At the DFT-LDA level, TaSiC2 (P63mc) shows a volume of the conventional unit cell of 95.21 Å³ and a number of formula units Z of 2.
At the r2SCAN+rVV10 level, KBa<sub>2</sub>InS<sub>4</sub> (Cmc2<sub>1</sub>) shows a volume of the conventional unit cell of 881.6 Å³ and a number of atoms in the cell of 32.
At the r²SCAN level, Sr<sub>3</sub>LaMg<sub>4</sub> (P4/mmm) shows a volume of the conventional unit cell of 284.4 Å³, a number of atoms in the cell of 8 and a volume per atom of 35.55 Å³.
At the r²SCAN level, HfTi<sub>5</sub>Cr<sub>6</sub>C<sub>9</sub> (Cm) shows a volume of the conventional unit cell (Z = 2) of 452.8 Å³ and a volume per atom of 10.78 Å³.
At the r²SCAN level, NiAs-type PtBi (P63/mmc) shows a unit cell volume of 92.13 Å³, a number of atoms in the cell of 4 and a volume per atom of 23.03 Å³.
At the GGA-PBEsol level, MgAs<sub>4</sub>O<sub>8</sub> (P-1) (remark: doubtful: it relaxed to a cell whose proportions differ from the given one's by over 8%) shows a unit cell volume (13 atoms) of 181.8 Å³.
At the r²SCAN level, Ti8O13 (C2/m) shows a unit-cell volume of 454.4 Å³ and a number of formula units Z of 2.
According to HSE, LaAuPb (P6<sub>3</sub>mc) has a unit cell volume of 162.8 Å³ and a number of atoms in the cell of 6.
At the GGA-PBEsol level, CaY<sub>4</sub>Sb<sub>4</sub>Te (I4/mmm) shows a unit cell volume (Z = 2) of 580.6 Å³ and a volume per atom of 29.03 Å³.
At the r²SCAN level, Li<sub>2</sub>PdGa (F-43m) shows a unit cell volume of 221.0 Å³ and a number of atoms in the cell of 16.
According to r²SCAN, MgCuZn<sub>3</sub> (R-3m) has a conventional cell volume (hexagonal axes) of 1336 Å³, a number of formula units Z of 18 and a volume per atom of 14.84 Å³.
At the PBEsol+U level, SrCaMg<sub>4</sub>Sb<sub>4</sub> (P2/m) shows a volume of the unit cell of 288.0 Å³ and a number of atoms in the cell of 10.
At the mBEEF level, AgBiO<sub>2</sub> (P2<sub>1</sub>/m) shows a volume of the conventional unit cell of 150.0 Å³ and a number of formula units Z of 2.
According to r2SCANh, Zn<sub>13</sub>InAsS<sub>13</sub> (R3) has a volume of the conventional unit cell (hexagonal axes) of 1700 Å³ and a number of formula units Z of 3.
According to PET-MAD-S 1.6 (machine-learned potential), CsLiZrF<sub>6</sub> (P312) has a unit-cell volume of 166.5 Å³ and a number of atoms in the cell of 9.
At the r2SCAN+rVV10 level, Sc<sub>4</sub>GeTe<sub>3</sub> (Cmmm) shows a unit cell volume (Z = 2) of 386.9 Å³.
According to GGA-PBEsol, BeHgS<sub>2</sub> (Pmn2<sub>1</sub>) has a unit cell volume of 150.4 Å³ and a number of atoms in the cell of 8.
According to PET-MAD-S 1.6 (machine-learned potential), AgF (P6<sub>3</sub>/mmc) has a unit-cell volume of 57.17 Å³, a number of atoms in the cell of 4 and a volume per atom of 14.29 Å³.
According to DFT-LDA, wurtzite ZnTe (P63mc) has a unit cell volume (Z = 2) of 108.0 Å³.
According to HSE, antifluorite Mg2Sn (Fm-3m) has a cell volume of 309.0 Å³ and a number of formula units Z of 4.
At the r²SCAN level, BaO<sub>6</sub> (C2/c) shows a volume of the conventional unit cell (Z = 4) of 422.3 Å³.
At the PET-OMat-S (machine-learned potential) level, KMgSb (P6<sub>3</sub>mc) shows a volume of the conventional unit cell (6 atoms) of 242.0 Å³.
At the Tersoff (force field) level, ST12 Ge shows a unit cell volume (12 atoms) of 261.4 Å³ and a volume per atom of 21.78 Å³.
At the PET-OMat-S (machine-learned potential) level, Rh<sub>2</sub>Cd<sub>3</sub>AuZn<sub>6</sub> (I4mm) shows a conventional cell volume of 396.5 Å³ and a number of atoms in the cell of 24.
According to GGA-PBEsol, Mg<sub>4</sub>Cr<sub>3</sub>TiN<sub>8</sub> (R-3m) has a unit-cell volume (hexagonal axes, Z = 3) of 436.3 Å³.
According to r²SCAN, ScHfN<sub>2</sub> (R-3m) has a volume of the conventional unit cell (hexagonal axes) of 137.5 Å³, a number of formula units Z of 3 and a volume per atom of 11.46 Å³.
At the revTPSS level, Sr<sub>4</sub>PBiS (I4mm) shows a cell volume (14 atoms) of 496.7 Å³.
According to vdW-DF2, LaAg<sub>4</sub>In<sub>2</sub> (I4/mmm) has a volume of the unit cell (Z = 2) of 347.6 Å³.
According to PET-MAD-S 1.6+D3(BJ) (machine-learned potential), SrAc<sub>2</sub>S<sub>2</sub>H<sub>4</sub> (I4/mmm) has a unit cell volume of 338.6 Å³ and a number of atoms in the cell of 18.
At the GGA-PBEsol level, IrRhNiAg (Cmm2) shows a unit cell volume (8 atoms) of 111.6 Å³.
According to r²SCAN, Ta2Ru5As (Pbam) has a cell volume (16 atoms) of 232.6 Å³.
At the GGA-PBE level, Fe<sub>2</sub>OBr<sub>4</sub> (P1) shows a volume of the conventional unit cell of 587.6 Å³ and a number of atoms in the cell of 14.